1. theta-Ni2Si [P63/mmc]: DFT-r2SCAN volume of the unit cell (6 atoms) 63.84 Å³